DFT results

monoclinic GaLaGe (space group Cc) by r²SCAN => Drude plasma energy ħΩ_p 2.07 eV, root-mean-square Fermi velocity 4.56 ×10⁵ m/s, ρ_0 × λ 56.5 ×10⁻¹⁶ Ω m², ħω_p,min 1.97 eV, maximum plasma energy ħω_p 2.17 eV, resistivity–mean free path product along the best axis 51.8 ×10⁻¹⁶ Ω m²